Q: What does DFT-PBEsol give for Al2InGa3As4N2 in Cm?
A: The volume of the unit cell is 449.7 Å³ and the number of formula units Z is 2.

Q: What does r2SCAN+D3(BJ) give for Nb₃SeS in Cmcm, No. 63?
A: The volume of the unit cell is 370.0 Å³ and the number of formula units Z is 4.

Task: estimate the DFT-r2SCAN result for LiEuMo2O8 in P2/c.
Answer: volume of the unit cell 299.0 Å³ and number of atoms in the cell 24

Q: What does DFT-r2SCAN give for YPtAl in Pnma?
A: The volume of the unit cell is 235.2 Å³, the number of atoms in the cell is 12 and the volume per atom is 19.60 Å³.

Task: estimate the DFT-HSE06 result for Ba₂BiBr in R3̄m, No. 166.
Answer: volume of the unit cell (hexagonal axes) 526.5 Å³ and number of atoms in the cell 12

Task: estimate the DFT-PBE result for LiBH₄ in I4̄, No. 82.
Answer: volume of the unit cell (Z = 2) 104.3 Å³

Task: estimate the MACE-MPA-0 (machine-learned potential) result for Ni2ZnGe in Fm-3m.
Answer: volume of the unit cell (16 atoms) 197.8 Å³ and volume per atom 12.36 Å³

Q: What does DFT-r2SCAN give for KCr₃S₃ in P6₃/m, No. 176?
A: The volume of the unit cell (Z = 2) is 290.8 Å³ and the volume per atom is 20.77 Å³.